Q: What does PBEsol give for HZO (I4_1/a, no. 88)?
A: The cell volume is 262.7 Å³ and the number of atoms in the cell is 24.

Q: What does r2SCAN give for AgIBr2 (C2/m)?
A: The cell volume V is 254.6 Å³ and the number of formula units Z is 2.

Task: estimate the vdW-DF3-opt1 result for LaHBrI (P6_3mc, no. 186).
Answer: unit cell volume 215.5 Å³ and number of atoms in the cell 8

Q: What does PBEsol give for Ga8S8Te3Se (Pmm2)?
A: The unit cell volume is 505.3 Å³ and the number of formula units Z is 1.

Task: estimate the PBEsol result for Li2MgPb3 (P4/mmm, no. 123).
Answer: unit cell volume (6 atoms) 137.8 Å³ and volume per atom 22.96 Å³

Task: estimate the PET-OMat-S (machine-learned potential) result for FeNiB2 (Pmn2_1, no. 31).
Answer: conventional cell volume (Z = 2) 63.43 Å³

Q: What does PBE give for Pb3SnSe4 (Cmmm, no. 65)?
A: The unit cell volume is 472.1 Å³, the number of atoms in the cell is 16 and the volume per atom is 29.50 Å³.

Q: What does LDA give for AgAl6 (R-3)?
A: The conventional cell volume (hexagonal axes, Z = 3) is 334.7 Å³.

Task: estimate the r²SCAN+rVV10 result for NiCoSnS4 (P4_122, no. 91).
Answer: unit cell volume (Z = 4) 512.7 Å³ and volume per atom 18.31 Å³

Task: estimate the r²SCAN+rVV10 result for AgSiTe2 (P2_1/c, no. 14).
Answer: unit cell volume (Z = 8) 984.6 Å³

Q: What does r2SCAN give for SrGe(BO3)2 (R-3)?
A: The unit cell volume (hexagonal axes, Z = 3) is 324.6 Å³.

Q: What does r2SCAN give for Be2GeO4 (P2_1/c, no. 14)?
A: The unit cell volume is 264.0 Å³, the number of formula units Z is 4 and the volume per atom is 9.430 Å³.

Task: estimate the r2SCAN result for Cu2Ag5 (I4/mmm, no. 139).
Answer: unit cell volume (14 atoms) 219.0 Å³

Q: What does r2SCAN give for Co2Ti3N3 (I4/mmm, no. 139)?
A: The volume of the conventional unit cell (Z = 2) is 160.5 Å³ and the volume per atom is 10.03 Å³.

Q: What does r²SCAN+rVV10 give for Na3Sr3AlAs4 (P6_3mc, no. 186)?
A: The conventional cell volume is 596.9 Å³, the number of formula units Z is 2 and the volume per atom is 27.13 Å³.

Q: What does r2SCAN give for U2AsP (P63/mmc)?
A: The unit cell volume (8 atoms) is 197.0 Å³.

Task: estimate the HSE06 result for NiCoS2 (R-3m, no. 166).
Answer: volume of the unit cell (hexagonal axes) 195.1 Å³ and number of formula units Z 3

Task: estimate the PBEsol result for Ta3Sb4 (I4/mmm).
Answer: unit-cell volume 284.9 Å³ and number of atoms in the cell 14

Q: What does LDA give for Mo2NiGa (F-43m, no. 216)?
A: The conventional cell volume is 218.4 Å³ and the number of atoms in the cell is 16.

Q: What does PBEsol give for Co2Sn3 (P-3m1, no. 164)?
A: The cell volume V (Z = 1) is 86.61 Å³.

Q: What does r²SCAN+rVV10 give for La2PdS5 (P2_1, no. 4)?
A: The unit-cell volume (Z = 2) is 346.2 Å³.

Q: What does PBE give for HfGeO4 (I41/a)?
A: The volume of the conventional unit cell is 255.4 Å³ and the number of atoms in the cell is 24.

Q: What does r²SCAN+D3(BJ) give for CGa4Cl6O (R3m, no. 160)?
A: The cell volume (hexagonal axes) is 908.3 Å³ and the number of formula units Z is 3.

Task: estimate the PBEsol result for MnFeCo6 (Pmmm, no. 47) (remark: doubtful).
Answer: cell volume V 82.82 Å³, number of formula units Z 1 and volume per atom 10.35 Å³